First-principles data

At the DFT (r2SCAN) level, the (111) face of RhTa3 (Pm-3n, cubic) shows a work function Φ of 3.89 eV.

According to hybrid DFT (HSE06), LaYO3 (lanthanum yttrium oxide) (R-3, rhombohedral) (biaxial ε∥ = -0.75%, (11-20) plane) has an atomic volume of 15.8 Å³ per atom.

At the r2SCAN+rVV10 level, ZrLa4P5 (I4, tetragonal) shows an elastic stiffness constant C11 of 187 GPa, an elastic stiffness constant C12 of 47.8 GPa, an elastic stiffness constant C13 of 28.6 GPa, an elastic stiffness constant C33 of 160 GPa, an elastic stiffness constant C44 of 37.9 GPa and an elastic stiffness constant C66 of 56.4 GPa.

According to DFT (r2SCAN), Ga5Co3Mg2 (C2/c, monoclinic) has an atomic volume of 14.5 Å³ per atom.